Formula; Symmetry; Functional; Result
orthorhombic La5Pt2In4; Pbam, no. 55; r2SCAN; "occupation n_5d per La atom 2.1; occupied La 5d band centre relative to E_F -2.19 eV; occupation n_4f per La atom 0.2; occupied La 4f band centre relative to E_F -1.70 eV; occupation n_5d per Pt atom 8.9; occupied Pt 5d band centre relative to E_F -3.49 eV"
monoclinic GeVO2; C2/m, no. 12; r²SCAN+U; "occupation n_4s per Ge atom 1.6; occupied Ge 4s band centre relative to E_F -7.27 eV; occupation n_4p per Ge atom 1.8; occupied Ge 4p band centre relative to E_F -4.31 eV; occupation n_3d per V atom 3.1; occupied V 3d band centre relative to E_F -2.80 eV"
Rh8InSb2; Immm; r2SCAN; "occupation n_5s per Sb atom 1.5; occupied Sb 5s band centre relative to E_F -10.52 eV; occupation n_5p per Sb atom 3.1; occupied Sb 5p band centre relative to E_F -4.61 eV"
monoclinic CsRbGeTe3; C2/m, no. 12; r²SCAN+rVV10; "occupation n_5p per Cs atom 6.0; cesium 5p band centre (filled states only, valence band top at zero) -8.19 eV; occupation n_4p per Rb atom 6.0; rubidium 4p band centre (filled states only, valence band top at zero) -10.90 eV; occupation n_4s per Ge atom 1.4; germanium 4s band centre (filled states only, valence band top at zero) -9.05 eV"
monoclinic IrPtSb4; P21/c, no. 14; r2SCAN; "occupation n_5d per Ir atom 8.2; occupied Ir 5d band centre relative to E_F -2.53 eV; occupation n_5d per Pt atom 9.0; occupied Pt 5d band centre relative to E_F -3.53 eV; occupation n_5s per Sb atom 1.7; occupied Sb 5s band centre relative to E_F -9.14 eV"
trigonal CaCoNpO6; P-31c, no. 163; r²SCAN+U; "occupation n_3d per Co atom 7.1; cobalt 3d band centre (filled states only, valence band top at zero) -2.31 eV; occupation n_6d per Np atom 1.7; neptunium 6d band centre (filled states only, valence band top at zero) -4.14 eV; occupation n_5f per Np atom 3.5; neptunium 5f band centre (filled states only, valence band top at zero) -2.36 eV"
tetragonal La5Cu3; P4/mmm, no. 123; r2SCAN; "occupation n_5d per La atom 2.3; occupied La 5d band centre relative to E_F -1.45 eV; occupation n_4f per La atom 0.1; occupied La 4f band centre relative to E_F -1.14 eV; occupation n_3d per Cu atom 9.7; occupied Cu 3d band centre relative to E_F -3.01 eV"
orthorhombic YPtSn2; Cmcm, no. 63; r2SCAN; "occupation n_4d per Y atom 2.0; occupied Y 4d band centre relative to E_F -2.42 eV; occupation n_5d per Pt atom 9.1; occupied Pt 5d band centre relative to E_F -3.97 eV; occupation n_5s per Sn atom 1.3; occupied Sn 5s band centre relative to E_F -8.27 eV"
cubic Cs2CdSnCl6; Fm-3m, no. 225; r²SCAN+rVV10; "occupation n_5p per Sn atom 1.4; occupation n_3p per Cl atom 5.6; chlorine 3p band centre (filled states only, valence band top at zero) -2.90 eV"
monoclinic K3Cr2HfSe6; C2/m, no. 12; r²SCAN+rVV10; "occupation n_3p per K atom 6.0; occupied K 3p band centre relative to E_F -15.27 eV; occupation n_3d per Cr atom 4.7; occupied Cr 3d band centre relative to E_F -2.81 eV; occupation n_5d per Hf atom 2.6; occupation n_4p per Se atom 4.9"
tetragonal La2ScAl; P4mm, no. 99; r2SCAN; "occupation n_5d per La atom 2.4; occupied La 5d band centre relative to E_F -1.09 eV; occupation n_4f per La atom 0.1; occupied La 4f band centre relative to E_F -0.69 eV; occupation n_3d per Sc atom 1.8; occupied Sc 3d band centre relative to E_F -1.11 eV"
tetragonal LaPd4Si2; P42/mnm, no. 136; r2SCAN; "occupation n_3p per Si atom 2.8; occupied Si 3p band centre relative to E_F -3.62 eV"